First-principles data

Calculations on a (2 1 1)-oriented TaWB2 surface (space group #12) with r2SCAN (remark: on (211), next to B, Ta and W) yield an E_ads(dissociated N2, adjacent fragments, r2SCAN) of -1.72 eV.